Computed values

When LaPtSn2 in Immm is calculated with DFT-r2SCAN, the NN Pt–Sn separation is 2.66 angstrom, the NN La–Sn separation is 3.26 angstrom and the NN La–Pt separation is 3.48 angstrom.

When the (010) surface of LiFeAl2O6 in C2/m (16.8 Å film) is calculated with DFT-r2SCAN (remark: not the ground state), the surface energy γ is 1.6 J/m^2.

We ran r²SCAN with HSE06 band edges on Al_Ti in Pb3ZrTi2O9 in Cm (site at 0.31 0 0.82, multiplicity 2, Wyckoff letter a) and found that its acceptor level (-1/0) above Ev is 0.36 eV and its acceptor level (-1/0) below Ec is 3.02 eV.

When ScFe3B2 in P6/mmm is calculated with DFT-r2SCAN, the total magnetic moment per atom is 0.8 μ_B/atom.